First-principles data

Within r²SCAN, Nb and Si on each other's sites in Nb3Si2 (P4/mbm) (charge: 0) is found to have a formation energy of a close antisite pair of 4.29 eV.